DFT results

compound, symmetry, theory, remark, result
orthorhombic ZrTaNi2 intermetallic, Amm2, r²SCAN, -, unit cell volume 123.0 Å³; number of formula units Z 2
rhombohedral Bi2PoTeSe, R-3m, r2SCAN+rVV10, -, "unit cell volume (hexagonal axes, Z = 6) 1006 Å³"
orthorhombic lanthanum silver gold silicide LaAg3AuSi2, Amm2, PBEsol, -, unit cell volume 257.5 Å³; number of atoms in the cell 14; volume per atom 18.39 Å³
orthorhombic Y2Ru2Sn intermetallic, Immm, r²SCAN, -, unit cell volume 214.7 Å³; number of formula units Z 2
PdCl2, Pa-3, HSE06, -, unit cell volume 230.0 Å³; number of atoms in the cell 12
A15 V3Ir, -, SevenNet-0 (machine-learned potential), -, unit cell volume 109.6 Å³; number of formula units Z 2
trigonal rubidium lithium neptunium bromide RbLiNpBr6, P-31c, r2SCAN+rVV10, -, unit cell volume 645.7 Å³; number of atoms in the cell 18
LiNbO3, R3m, MN15, -, "unit cell volume (hexagonal axes, 15 atoms) 180.4 Å³"
rhombohedral barium scandium tin oxide BaSc2SnO6, R32, PET-OMat-S (machine-learned potential), -, unit cell volume (hexagonal axes) 419.2 Å³; number of formula units Z 3
cubic thallium molybdenum chloride Tl2MoCl6, Fm-3m, PBEsol, -, unit cell volume 910.4 Å³; number of formula units Z 4
hexagonal copper tin antimonide Cu3Sn2Sb, P63/mmc, r²SCAN, -, unit cell volume 226.2 Å³; number of formula units Z 2; volume per atom 18.85 Å³
CoPd2Si6, P-3m1, PET-OMat-S (machine-learned potential), doubtful: it relaxed to a cell whose proportions differ from the given one's by over 8%, unit cell volume (Z = 1) 135.2 Å³